Simulation summary

* AgPb₂IBr₄ (space group C2/m): r2SCAN+rVV10 shifted to the HSE06 gap onset of direct absorption at 1 per μm 3.49 eV, computed onset above band gap 0.23 eV, onset of direct absorption at 10 per μm 3.69 eV, direct absorption at 589 nm 0.00 per μm, efficiency of an ideal solar cell 0.5 μm thick by direct absorption 1.3 %
* Rb₃NaTiO₄ (space group P2₁/c): r2SCAN shifted to the HSE06 gap onset of direct absorption at 1 per μm 5.61 eV, computed onset above band gap 0.73 eV, onset of direct absorption at 10 per μm 6.27 eV, direct absorption at 589 nm 0.00 per μm, efficiency of an ideal solar cell 0.5 μm thick by direct absorption 0.0 %
* BaY₂Si₂O₇F₂ (space group P1̄): r2SCAN shifted to the HSE06 gap onset of direct absorption at 1 per μm 7.20 eV, computed onset above band gap 0.27 eV, onset of direct absorption at 10 per μm 7.86 eV, direct absorption at 589 nm 0.00 per μm, efficiency of an ideal solar cell 0.5 μm thick by direct absorption 0.0 %
* CH₃CoNa₃O₇P₂ (space group P2₁/m): r2SCAN+rVV10 shifted to the HSE06 gap onset of direct absorption at 1 per μm 4.84 eV, computed onset above band gap 0.14 eV, onset of direct absorption at 10 per μm 5.38 eV, direct absorption at 589 nm 0.00 per μm, efficiency of an ideal solar cell 0.5 μm thick by direct absorption 0.0 %
* RbSmSe₂ (space group R3̄m): r2SCAN+rVV10 shifted to the HSE06 gap (remark: 4f levels left out) onset of direct absorption at 1 per μm 3.35 eV, computed onset above band gap 0.69 eV, onset of direct absorption at 10 per μm 3.44 eV, direct absorption at 589 nm 0.00 per μm, efficiency of an ideal solar cell 0.5 μm thick by direct absorption 1.5 %
* C21H14BrClN2 (space group P-1): r2SCAN+rVV10 shifted to the HSE06 gap onset of direct absorption at 1 per μm 4.09 eV, computed onset above band gap 0.07 eV, onset of direct absorption at 10 per μm 4.13 eV, direct absorption at 589 nm 0.00 per μm, efficiency of an ideal solar cell 0.5 μm thick by direct absorption 0.0 %
* K₂NdP₅O₁₅ (space group Cc): r2SCAN shifted to the HSE06 gap (remark: 4f levels left out) onset of direct absorption at 1 per μm 7.72 eV, computed onset above band gap 0.50 eV, onset of direct absorption at 10 per μm 8.69 eV, direct absorption at 589 nm 0.00 per μm, efficiency of an ideal solar cell 0.5 μm thick by direct absorption 0.0 %
* CaSeO₃ (space group P2₁/m): r2SCAN shifted to the HSE06 gap onset of direct absorption at 1 per μm 4.83 eV, computed onset above band gap 0.02 eV, onset of direct absorption at 10 per μm 5.38 eV, direct absorption at 589 nm 0.00 per μm, efficiency of an ideal solar cell 0.5 μm thick by direct absorption 0.0 %
* C₇H₅BrClNO₂ (space group P1): r2SCAN+rVV10 shifted to the HSE06 gap onset of direct absorption at 1 per μm 4.40 eV, computed onset above band gap 0.00 eV, onset of direct absorption at 10 per μm 4.48 eV, direct absorption at 589 nm 0.00 per μm, efficiency of an ideal solar cell 0.5 μm thick by direct absorption 0.0 %
* RbSrMnCl₅ (space group C2/c): r2SCAN+U+rVV10 shifted to the HSE06 gap onset of direct absorption at 1 per μm 5.80 eV, computed onset above band gap 0.22 eV, onset of direct absorption at 10 per μm 6.76 eV, direct absorption at 589 nm 0.00 per μm, efficiency of an ideal solar cell 0.5 μm thick by direct absorption 0.0 %
* PmCmV₂O₈ (space group I4̄m2): r2SCAN shifted to the HSE06 gap (remark: 4f levels left out) onset of direct absorption at 1 per μm 4.47 eV, computed onset above band gap 0.34 eV, onset of direct absorption at 10 per μm 5.04 eV, direct absorption at 589 nm 0.00 per μm, efficiency of an ideal solar cell 0.5 μm thick by direct absorption 0.0 %
* La₂HfO₅ (space group Pnma): r2SCAN shifted to the HSE06 gap onset of direct absorption at 1 per μm 5.83 eV, computed onset above band gap 0.26 eV, onset of direct absorption at 10 per μm 6.04 eV, direct absorption at 589 nm 0.00 per μm, efficiency of an ideal solar cell 0.5 μm thick by direct absorption 0.0 %